With r2SCAN, we obtain for TaPd$_{6}$Au$_{5}$ (#65) a resistivity × MFP, worst axis of 21.4 ×10⁻¹⁶ Ω m².
With r2SCAN, we obtain for RuPt$_{6}$Zn (#123) a resistivity × MFP, worst axis of 11.1 ×10⁻¹⁶ Ω m² and a charge-current spin polarization P$_{j}$ of 28 %.
Calculations on Na$_{3}$NpGe$_{2}$Te$_{6}$ (#12) with r²SCAN+rVV10 yield a resistivity × MFP, worst axis of 155 ×10⁻¹⁶ Ω m² and a charge-current spin polarization P$_{j}$ of 13 %.
Calculations on RhZnGa$_{2}$ (#63) with r2SCAN yield a resistivity × MFP, worst axis of 17.8 ×10⁻¹⁶ Ω m².
With r2SCAN, we obtain for Sc$_{2}$Ni$_{4}$AlSi$_{3}$ (#115) a resistivity × MFP, worst axis of 15.9 ×10⁻¹⁶ Ω m².
Calculations on BaMg$_{6}$In$_{6}$ (#71) with r2SCAN yield a resistivity × MFP, worst axis of 25.8 ×10⁻¹⁶ Ω m².
With r2SCAN, we obtain for ZrRhAu (#194) a resistivity × MFP, worst axis of 15.8 ×10⁻¹⁶ Ω m².
With r2SCAN, we obtain for Ni$_{5}$Ir$_{2}$Ga (#69) a resistivity × MFP, worst axis of 10.0 ×10⁻¹⁶ Ω m² and a charge-current spin polarization P$_{j}$ of 33 %.
With r2SCAN, we obtain for Pd8P2S (C2/m) a resistivity × MFP, worst axis of 23.3 ×10⁻¹⁶ Ω m².
With r2SCAN, we obtain for Zr$_{5}$ZnSi$_{3}$ (#193) a resistivity × MFP, worst axis of 31.7 ×10⁻¹⁶ Ω m².
With r2SCAN, we obtain for VRh$_{6}$Al (#123) a resistivity × MFP, worst axis of 10.8 ×10⁻¹⁶ Ω m².
Calculations on ScGa$_{2}$Al (#123) with r2SCAN yield a resistivity × MFP, worst axis of 11.8 ×10⁻¹⁶ Ω m².